{"compound": "NaH", "space_group": "F-43m", "method": "DFT-PBE", "total magnetic moment [μB/formula unit]": 0.00}
{"compound": "Mn2AlB2 MAB phase", "space_group": "Cmmm", "method": "WC", "remark": "other calculations of this phase find no net moment", "magnetic moment [μB/formula unit]": 0.74}
{"compound": "Sn7Ag3", "space_group": "Im-3m, cubic", "method": "r²SCAN+rVV10", "total spin moment [μB/formula unit]": 0.00}
{"compound": "Ti4Cr4N7", "space_group": "P4/mmm, tetragonal", "method": "DFT-r2SCAN", "net moment [μB/formula unit]": 0.00}